First-principles data

When ordered Ga0.5Al0.5Sb [P-4m2, no. 115] is calculated with DFT (PBEsol), the single-crystal elastic constant C13 is 39.21 GPa, the single-crystal elastic constant C33 is 81.19 GPa, the single-crystal elastic constant C44 is 38.26 GPa, the polycrystalline Poisson's ratio ν (Hill average) is 0.261, the Vickers hardness predicted by an empirical model is 4.577 GPa and the aggregate compressional wave velocity V_P is 4.372 km/s. In experiments on Ga0.5Al0.5Sb (alloy, F-43m), the Knoop hardness is 335 kgf/mm² (polycrystal). When hexagonal FeSe is calculated with DFT (PBE), the single-crystal elastic constant C13 is 45.98 GPa, the single-crystal elastic constant C33 is 152.3 GPa, the single-crystal elastic constant C44 is 32.86 GPa, the maximum site-projected spin moment is 2.350 μB, the polycrystalline Poisson's ratio ν (Hill average) is 0.299 and the aggregate compressional wave velocity V_P is 4.262 km/s. When SiSe2 [P41212] is calculated with DFT (PBEsol), the single-crystal elastic constant C13 is 15.23 GPa, the single-crystal elastic constant C33 is 27.84 GPa, the single-crystal elastic constant C44 is 27.15 GPa, the polycrystalline Poisson's ratio ν (Hill average) is 0.201, the aggregate compressional wave velocity V_P is 3.283 km/s and the transverse wave speed c_T in a polycrystalline solid is 2.009 km/s. We ran DFT (PBEsol) on Ga2AlN3 [P3m1] and found that its single-crystal elastic constant C13 is 86.69 GPa, its single-crystal elastic constant C33 is 405.9 GPa, its single-crystal elastic constant C44 is 93.83 GPa, its polycrystalline Poisson's ratio ν (Hill average) is 0.262, its Vickers hardness predicted by an empirical model is 16.49 GPa and its aggregate compressional wave velocity V_P is 8.074 km/s.